First-principles data

According to DFT-LDA, zirconium orthogermanate (Cmmm, #65) has a cell volume V of 130.8 Å³ and a number of atoms in the cell of 12. According to r2SCAN meta-GGA, strontium cadmium zinc silicide (SrCdZn$_2$Si$_2$) (P-3m1, #164) has a cell volume V (Z = 1) of 123.8 Å³. According to r2SCAN meta-GGA, lithium thallium iodide (Li$_3$TlI$_4$) (Cmmm, #65) has a cell volume V (16 atoms) of 512.1 Å³ and a volume per atom of 32.01 Å³. At the r2SCAN+U level, lithium bismuth copper fluoride (LiBiCu$_2$F$_8$) (I422, #97) shows a cell volume V (24 atoms) of 292.6 Å³. According to MACE-MPA-0 (machine-learned potential), tungsten molybdenum oxide (WMoO$_6$) (P4mm, #99) has a cell volume V of 116.6 Å³ and a number of formula units Z of 1. At the DFT-LDA level, rhodium palladium arsenide (RhPdAs) (P4/nmm, #129) shows a cell volume V of 89.48 Å³ and a number of atoms in the cell of 6. According to DFT (PBEsol), lanthanum nickel iodide (La$_2$Ni$_2$I) (P-6m2, #187) has a cell volume V (Z = 1) of 124.3 Å³. At the optB86b-vdW level, lutetium oxide iodide (P4/nmm, #129) shows a cell volume V (Z = 2) of 135.9 Å³. At the r2SCAN+rVV10 level, AgBr$_2$Cl$_4$Cs$_2$Ge (I4/mmm, #139) shows a cell volume V (Z = 2) of 570.0 Å³ and a volume per atom of 28.50 Å³. At the r2SCAN meta-GGA level, CdMnCrS4 (Imma) shows a cell volume V of 554.1 Å³, a number of formula units Z of 4 and a volume per atom of 19.79 Å³. According to r2SCAN meta-GGA, EuGe2-type calcium disilicide (P-3m1, #164) has a cell volume V of 64.23 Å³, a number of formula units Z of 1 and a volume per atom of 21.41 Å³. At the r2SCAN+D3(BJ) level, scandium indium nitride (ScInN$_2$) (R-3m, #166) shows a cell volume V (hexagonal axes) of 142.4 Å³, a number of formula units Z of 3 and a volume per atom of 11.86 Å³.